Calculated properties

## Zr0.75Nb0.25O2 (P2_1/c), random substitutional alloy
r2SCAN results
mean magnitude of m_s(Nb) inside atomic spheres: 0.42 μ_B